* MoGeNi [I4mm]: MACE-MPA-0 (machine-learned potential) unit cell volume 79.30 Å³, number of atoms in the cell 6
* Zr3Bi2As [Cmcm]: DFT (PBEsol) unit cell volume (24 atoms) 541.1 Å³, volume per atom 22.55 Å³
* Mg8GaIr7F48 [R-3]: DFT (r2SCAN) unit cell volume (hexagonal axes, 192 atoms) 2385 Å³
* In2Al3As2Sb3 [R3m]: DFT (PBEsol) unit cell volume (hexagonal axes) 861.1 Å³, number of formula units Z 3
* KAgGeCl6 [F-43m]: r2SCANh unit cell volume (36 atoms) 864.5 Å³
* zinc-blende AlP [F-43m]: PBE+D3 unit cell volume 164.5 Å³, number of formula units Z 4
* CsRh4Pb4 [I4/m]: DFT (PBE) unit cell volume 501.1 Å³, number of formula units Z 2
* Pb4Sn2S4TeSe [C2]: DFT (PBE) unit cell volume 689.9 Å³, number of formula units Z 2, volume per atom 28.74 Å³
* MoMnAl [I4mm]: DFT (r2SCAN) unit cell volume 86.70 Å³, number of formula units Z 2
* Ti4CuAl3 [P4/mmm]: EAM (force field) unit cell volume (8 atoms) 133.6 Å³
* Cs8KYZr3Sb8 [C2]: DFT (r2SCAN) unit cell volume 1991 Å³, number of atoms in the cell 42
* Pt4Ag4Mg3Pb [Pmm2]: MACE-MPA-0 (machine-learned potential) unit cell volume 228.6 Å³, number of atoms in the cell 12, volume per atom 19.05 Å³